DFT results

rev-vdW-DF2 gives monoclinic BaTlOBr (space group P2_1/m) a crystal density of 6.88 g/cm^3. r²SCAN predicts that rhombohedral Cs4I3O12 (space group R-3m) has a crystal density of 4.73 g/cm^3, an atomization energy per atom of 2.95 eV per atom and a DOS at E_F of 0.40 per eV per atom.